Calculated properties

crystal; space group; functional; result
Tl2PaPu2S6; No. 12; r²SCAN+rVV10; "sizes of spin moments (with spin-orbit coupling, Pa) 0.72 μB; sizes of spin moments (with spin-orbit coupling, Pu) 4.55 μB"
Sc3Zr3MnBi2; No. 189; DFT (r2SCAN); "sizes of spin moments (with spin-orbit coupling, Zr) 0.15 μB; sizes of spin moments (with spin-orbit coupling, Mn) 2.99 μB"
TiTa2Nb; No. 216; DFT (r2SCAN); "sizes of spin moments (with spin-orbit coupling, Ti) 0.72 μB; sizes of spin moments (with spin-orbit coupling, Ta) 0.18 μB; net spin moment (with spin-orbit coupling) 1.17 μB per formula unit"
CeAu4Si2; No. 65; DFT (r2SCAN); "sizes of spin moments (with spin-orbit coupling, Ce) 0.96 μB; net spin moment (with spin-orbit coupling) 1.01 μB per formula unit"
K2NpF6; No. 71; r²SCAN+U; "sizes of spin moments (with spin-orbit coupling, Np) 2.49 μB; net spin moment (with spin-orbit coupling) 2.89 μB per formula unit"
W5MnIr6; No. 71; DFT (r2SCAN); "sizes of spin moments (with spin-orbit coupling, W) 0.16 μB; sizes of spin moments (with spin-orbit coupling, Mn) 3.39 μB"